Calculated properties

Calculations on La3PTe2 (P-3m1) with r2SCAN+rVV10 yield a λ_dip (reflectance) of 670 nm and a reflectivity at the dip wavelength of 12 %. Calculations on AlB5N6 (P3m1) (pressure: 10 GPa) with HSE06 hybrid DFT yield a calculated E_g^dir of 6.365 eV. With HSE06 hybrid DFT, we obtain for CsRbAg2SSe (Pm) (remark: doubtful: two programs disagree under PBEsol) a hole effective mass (harmonic mean over directions) of 1.420 m₀. Calculations on PbPtNpO6 (P-31c) with r2SCAN meta-GGA yield a mean atomic volume of 15 Å^3/atom. Calculations on C10H10F6IN2P (C2/m) (-1.5% biaxial strain in the (100) plane, other dimensions held) with r2SCAN+D4 (remark: doubtful) yield a conduction-band effective mass of 2.34 m₀. With r2SCAN meta-GGA, we obtain for WCoB (Pnma) a C44 of 257 GPa, a C55 of 209 GPa and a C66 of 256 GPa. Calculations on Mn2(CO3)3 (manganese(III) carbonate) (P1) with r2SCAN+U yield a formation enthalpy of -1.6 eV per atom. With r2SCAN meta-GGA, we obtain for LuCoGe (Pnma) a number of 4s electrons per germanium atom in filled states of 1.3, a centre of gravity of the occupied Ge 4s states with respect to the Fermi energy of -9.29 eV, a number of 4p electrons per germanium atom in filled states of 3.2 and a centre of gravity of the occupied Ge 4p states with respect to the Fermi energy of -3.24 eV.